Computed values

r2SCAN gives ScHo3O6 (space group R-3, rhombohedral) a constant-volume heat capacity at 50 K of 31 J/(mol K), a constant-volume heat capacity at 100 K of 81 J/(mol K), a constant-volume heat capacity at 200 K of 160 J/(mol K), a constant-volume heat capacity at 298 K of 199 J/(mol K), a constant-volume heat capacity at 600 K of 235 J/(mol K) and a constant-volume heat capacity at 1000 K of 244 J/(mol K).

PBEsol+DMFT gives PdLaO4 (space group P-1, triclinic) a linear specific heat coefficient γ of 30.972 mJ/(mol K²).

r2SCAN predicts that Ta4Ti2C3As3 (space group C2/c, monoclinic) has an energy above hull (E_hull) of 0.0 meV per atom, a cohesive energy (E_coh) of 6.90 eV per atom, an electronic density of states at the Fermi level N(E_F) of 0.22 per eV per atom, a bare electronic specific heat coefficient γ of 6.2 mJ/(mol K²), a D_calc of 10.8 g/cc and a formation enthalpy with spin-orbit coupling of -0.843 eV per atom.

PET-MAD, harmonic, at constant volume, on a structure that the potential relaxed and DFT didn't gives CuPdTe3 (space group P-3m1) a harmonic heat capacity at 298 K by a learned potential of 120.5 J/(mol K).

r2SCAN predicts that NbCr (space group Pm-3m, cubic) has a mean linear thermal expansivity at 300 K of 6.856 ppm/°C, an average Grüneisen parameter at 300 K of 1.679, an isobaric heat capacity C_p at T = 300 K of 47.56 J/(mol K) and an entropy at 298.15 K of 56.28 J/(mol K).

r2SCAN predicts that AlPt9Y2 (space group Cmmm, orthorhombic) has an energy above hull (E_hull) of 43 meV per atom, a cohesive energy (E_coh) of 6.15 eV per atom, an electronic density of states at the Fermi level N(E_F) of 0.49 per eV per atom, a bare electronic specific heat coefficient γ of 14.0 mJ/(mol K²), a D_calc of 15.21 g/cc and a formation enthalpy with spin-orbit coupling of -0.880 eV per atom.

PBEsol+DMFT gives Cr2TiO6 (space group P-31m, trigonal) a linear specific heat coefficient γ of 86.265 mJ/(mol K²).

PBEsol+DMFT predicts that Co5FeCr6 (space group Immm, orthorhombic) has a linear specific heat coefficient γ of 308.8 mJ/(mol K²).

r2SCAN predicts that TiTaMo (space group C2/m) has an energy above hull (E_hull) of 7 meV per atom, a cohesive energy (E_coh) of 6.22 eV per atom, an electronic density of states at the Fermi level N(E_F) of 0.91 per eV per atom, a bare electronic specific heat coefficient γ of 6.42 mJ/(mol K²), a D_calc of 10.76 g/cc and a formation enthalpy with spin-orbit coupling of -0.129 eV per atom.

PBEsol+DMFT at 600 K with a fixed double counting predicts that Ni9Hf2Ge (space group P4/mmm, tetragonal) (double counting: fixed, bands: pbesol, kelvin: 600) has a share of the density of states projected onto magnetic ions at the poorer gap edge in dynamical mean-field theory (0 if there is no gap or a wide band sets it) of 0.00 % and an electronic heat capacity coefficient by DMFT of 5 mJ/(mol K²).

r2SCAN predicts that PdSr2Ge3 (space group Fmmm, orthorhombic) has an energy above hull (E_hull) of 0.0 meV per atom, a cohesive energy (E_coh) of 3.97 eV per atom, an electronic density of states at the Fermi level N(E_F) of 0.36 per eV per atom, a bare electronic specific heat coefficient γ of 5.10 mJ/(mol K²) and a D_calc of 5.64 g/cc.

a learned potential, harmonic, on a structure that the potential relaxed and DFT didn't gives Au3Ba4Ge20 (space group Pm-3n, cubic) (element: Ba) an upper-to-lower edge frequency ratio of the lowest phonon band gap (machine-learning potential, 1 if no gap) of 1.07, a zero-point energy from a machine-learned potential of 27.1 meV per atom, a S_vib (298 K, MLIP) of 1045 J/(mol K), an average vibrational frequency of Ba from a machine-learning potential of 61 1/cm and an rms displacement of Ba along one axis at 298 K from a machine-learned potential of 0.144 Å.

r2SCAN gives Ag3BO3 (space group R-3c, rhombohedral) a S_vib at 50 K of 39.9 J/(mol K), a S_vib at 100 K of 89.6 J/(mol K), a S_vib at 200 K of 159.6 J/(mol K), a S_vib at 298 K of 208.6 J/(mol K), a S_vib at 600 K of 310.1 J/(mol K) and a S_vib at 1000 K of 392.7 J/(mol K).

r2SCAN predicts that Al12AuMg16 (space group Cm, monoclinic) has an energy above hull (E_hull) of 14 meV per atom, a cohesive energy (E_coh) of 2.61 eV per atom, an electronic density of states at the Fermi level N(E_F) of 0.35 per eV per atom, a bare electronic specific heat coefficient γ of 23.8 mJ/(mol K²), a D_calc of 2.68 g/cc and a formation enthalpy with spin-orbit coupling of -0.062 eV per atom.

PBEsol gives Al2Cu (space group Immm, orthorhombic) a lowest q = 0 optical phonon frequency ν_opt (minus sign if imaginary) of 146.6 1/cm, a mean linear thermal expansivity at 300 K of 20.19 ppm/°C, an average Grüneisen parameter at 300 K of 2.352, an isobaric heat capacity C_p at T = 300 K of 72.51 J/(mol K) and an entropy at 298.15 K of 93.75 J/(mol K). As measured, Al2Cu (I4/mcm) has a linear thermal expansion coefficient of 16.1 10⁻⁶/K and a heat capacity of 73.56 J/(mol K) (290 to 373 K, mean over 17-100 C).

r2SCAN predicts that the Ni2Ga3 crystal has a volume change relative to the constituent elements of -13.6 %, a formation enthalpy of -206.0 kJ/mol and an energy relative to competing phases of -20.0 kJ/mol.

r2SCAN gives W3Mo (space group Cmcm) an energy above hull (E_hull) of 2 meV per atom, a cohesive energy (E_coh) of 7.39 eV per atom, an electronic density of states at the Fermi level N(E_F) of 0.40 per eV per atom, a bare electronic specific heat coefficient γ of 3.76 mJ/(mol K²), a D_calc of 16.97 g/cc and a formation enthalpy with spin-orbit coupling of 0.002 eV per atom.

r2SCAN predicts that Ga5Rh2Y (space group Immm, orthorhombic) has an energy above hull (E_hull) of 127 meV per atom, a cohesive energy (E_coh) of 4.28 eV per atom, an electronic density of states at the Fermi level N(E_F) of 0.38 per eV per atom, a bare electronic specific heat coefficient γ of 7.20 mJ/(mol K²) and a D_calc of 7.72 g/cc.

r2SCAN gives La2Au6Al3 (space group R-3c) an energy above hull (E_hull) of 0.0 meV per atom, a cohesive energy (E_coh) of 4.35 eV per atom, an electronic density of states at the Fermi level N(E_F) of 0.50 per eV per atom, a bare electronic specific heat coefficient γ of 13.0 mJ/(mol K²), a D_calc of 11.49 g/cc and a formation enthalpy with spin-orbit coupling of -0.817 eV per atom.

r2SCAN+rVV10 gives salesite CuIO4H a S_vib at 50 K of 13.3 J/(mol K), a S_vib at 100 K of 39.2 J/(mol K), a S_vib at 200 K of 91.0 J/(mol K), a S_vib at 298 K of 134.4 J/(mol K), a S_vib at 600 K of 231.0 J/(mol K) and a S_vib at 1000 K of 310.8 J/(mol K).

r2SCAN gives CrSn2 (space group Fddd) an energy above hull (E_hull) of 119 meV per atom, a cohesive energy (E_coh) of 3.22 eV per atom, an electronic density of states at the Fermi level N(E_F) of 0.52 per eV per atom, a bare electronic specific heat coefficient γ of 3.66 mJ/(mol K²), a D_calc of 7.43 g/cc and a formation enthalpy with spin-orbit coupling of 0.122 eV per atom.

r2SCAN gives Cr3RbS3 (space group P63/m, hexagonal) a S_vib at 50 K of 25.2 J/(mol K), a S_vib at 100 K of 71.4 J/(mol K), a S_vib at 200 K of 155.4 J/(mol K), a S_vib at 298 K of 216.3 J/(mol K), a S_vib at 600 K of 332.5 J/(mol K) and a S_vib at 1000 K of 420.7 J/(mol K).

PBEsol+DMFT gives Co3Cr (space group I4/mmm, tetragonal) ((001) biaxial strain, ε = -1%) a linear specific heat coefficient γ of 26.868 mJ/(mol K²).

PBEsol gives NbSe4 (space group P4/mcc, tetragonal) a lowest q = 0 optical phonon frequency ν_opt (minus sign if imaginary) of 93.33 1/cm, a mean linear thermal expansivity at 300 K of 11.95 ppm/°C, an average Grüneisen parameter at 300 K of 1.113, an isobaric heat capacity C_p at T = 300 K of 120.45 J/(mol K) and an entropy at 298.15 K of 174.60 J/(mol K).